Formula & Space group & Case & Theory & Remark & Result \\
\hline
tetragonal Al2PtLaSi & I4mm & - & r2SCAN meta-GGA & - & interband imaginary permittivity ε″ at 0.5 eV 20; interband imaginary permittivity ε″ at 0.75 eV 29; interband imaginary permittivity ε″ at 1 eV 35; interband imaginary permittivity ε″ at 1.25 eV 33; interband imaginary permittivity ε″ at 1.5 eV 23; interband imaginary permittivity ε″ at 2 eV 22 \\
orthorhombic Bi2ZnCaBa & Cmc21 & biaxial ε∥ = +1.5%, (001) plane & r2SCAN meta-GGA & - & min. optical phonon freq. at Γ (imag. as negative) 42.14 cm-1 \\
SrCa3IrO6 & C2 & - & r2SCAN meta-GGA & - & rigidity modulus 48.8 GPa; Young's modulus of elasticity 128 GPa; Poisson ratio (ν) 0.32; density ρ 5.64 g/cm^3; bulk modulus B 115 GPa; universal anisotropy index A^U 1.1 \\
monoclinic Cr2Y2O7 & C2/m & - & r²SCAN+U & - & CBM effective mass 4.50 m0 \\
trigonal V3NbC2P2 & P3m1 & - & r2SCAN meta-GGA & - & DOS at EF 0.39 per eV per atom \\
BaMgGe & P213 & - & r²SCAN shifted to the HSE06 gap & - & optical absorption coefficient for vertical transitions at a wavelength of 589 nm 42 per μm; theoretical maximum power conversion efficiency of a 0.5 μm thick solar cell from direct absorption 16.6 % \\
Ba3Pb2PaO9 & P-3m1 & - & r2SCAN meta-GGA & - & mean atomic volume 16.9 Å³ per atom \\
α-dibasic lead sulfate & - & (011) slab & r2SCAN meta-GGA & - & surface energy σ 0.33 J/m² \\
cubic Cd4Te3Se & P-43m & Tb substitutional on Cd & HSE06 hybrid DFT & further charges may be stable; 4f levels left out & (0/+) donor level above the valence band 1.43 eV; donor ionization energy (0/+) 0.01 eV \\
C34H30N2NiO12 & P-1 & - & r²SCAN+rVV10 shifted to the HSE06 gap & - & zero-frequency electronic refractive index 1.78; optical permittivity ε_opt 3.18; refractive index at a wavelength of 589 nm 1.85; static electronic birefringence 0.241; refractive-index anisotropy at 589 nm 0.274; Abbe number Vd 15 \\
monoclinic SnZnAg2Te3S & Cm & - & r²SCAN+rVV10 & - & density of states at the Fermi level with spin-orbit coupling 0.003 per eV per atom \\
hexagonal GaPtTi & P63/mmc & - & r2SCAN meta-GGA & metallic, and in good metals electrons carry most of the heat & K/μ 2.87; speed of longitudinal sound waves 4.69 km s⁻¹; transverse sound velocity 2.29 km s⁻¹; mean sound speed 2.57 km s⁻¹; Debye temperature 309 K; minimum lattice thermal conductivity 0.84 W/m-K \\
orthorhombic Al2InN3 & Imm2 & biaxial ε∥ = +0.5%, (010) plane & HSE06 hybrid DFT & - & theoretical Eg 2.91 eV \\
a-InGaZnO (atomic ratio In:Ga:Zn:O = 14.3:14.3:14.3:57.1) & - & Ir$_{\mathrm{Ga}}$ defect & HSE06 hybrid DFT & this method failed its lab check; a learned potential made the glass; often metastable & standard deviation of the (0/-1) charge transition level above the VBM across sites 0.61 eV; standard deviation of the (-1/-2) charge transition level above the VBM across sites 0.50 eV; standard deviation of the (0/-2) charge transition level above the VBM across sites 0.46 eV \\
C15H12O5 & P-1 & - & r²SCAN+rVV10 & - & CBM effective mass 3.90 m0 \\
C16H12MnN2O4 & P-1 & - & r²SCAN+rVV10 & - & maximum local spin magnetic moment μ_spin within a sphere 4.14 μB \\
cubic BP(100)/tetragonal Bi2OS2(001) & - & - & r²SCAN+rVV10 & - & minimum atom–atom distance between film and substrate 1.75 Å \\
AgIrTeO6 & P-31c & at 600 K & r2SCAN meta-GGA & - & 100 × F_cubic/F_harmonic at classical thermal displacements 21; percentage of the inverse lifetime of heat-carrying phonons due to four-phonon collisions 19; coherences' conductivity κC as a percentage of total lattice thermal conductivity 11 \\
chrysene (C18H12) & - & - & r²SCAN+rVV10 & - & energy above the hull (EAH) 136 meV/atom; energy of cohesion 5.55 eV per atom; density ρ 1.38 g/cm^3 \\
tetragonal ZnAg2SiTe4 & I-4 & - & DD-r²SCANH with spin-orbit coupling & - & DD-r2SCANH minimum direct gap minus fundamental gap 0.00 eV \\
monoclinic LiSiF5 & C2/c & - & HSE06 hybrid DFT & - & theoretical smallest direct band-gap energy Eg,dir 10.00 eV; theoretical band gap in the presence of spin-orbit coupling 10.00 eV \\
hexagonal PbZnCa & P63mc & conduction electrons & r²SCAN + SOC & The undoped crystal's own electrons and holes change the coefficient by 10 μV/K or more up to 10²¹ per cm³ at 300 K, up to 10²¹ at 600 K and up to 10²¹ at 900 K, and the second set's often at heavier doping and lower temperature too. Those values hang on the overlap, and on giving electrons and holes the same relaxation time. r2SCAN can close a real gap. HSE06 gives these bands no gap & Seebeck coefficient (1e+18 cm⁻³ doping, 600 K) -54 uV/K; Seebeck coefficient (1e+19 cm⁻³ doping, 600 K) -54 uV/K; Seebeck coefficient (1e+20 cm⁻³ doping, 600 K) -57 uV/K; Seebeck coefficient (1e+21 cm⁻³ doping, 600 K) -52 uV/K \\
GaSb (gallium antimonide) & - & migration of the Si interstitial, zinc-blende, charge state +2 & RPA+ on HSE06's orbitals & The program warned of gap_may_close & migration energy Em for 3D transport 1.40 eV \\
tetragonal HgSn4SeTe4 & I4mm & [110], [001] shear strain component = +1.5% & r²SCAN+rVV10 & - & mean density of states in a window of roughly ±0.2 eV centred on EF 0.258 states/eV per atom \\